[PET-MAD, harmonic, on a structure that the potential relaxed and DFT didn't] GaSi3N5 [Pm]: ω_upper/ω_lower of the lowest phonon gap (MLIP, 1 if none) = 1, zero-point vibrational energy (ZPVE) from a machine-learning interatomic potential = 104.9 meV/atom, vibrational entropy at 298 K from a machine-learning potential = 95.4 J/(mol K)
[DFT-r2SCAN] trigonal CaMgPt2Al2 [P-3m1]: hull distance = 31 meV/atom, cohesive energy E_c = 4.67 eV atom⁻¹, total density of states (TDOS) at E_F = 0.41 per eV per atom, Sommerfeld constant without mass enhancement = 5.76 mJ/(mol K²), ρ_calc = 7.43 g/cm3, formation energy E_f calculated with spin–orbit coupling (SOC) = -0.924 eV atom⁻¹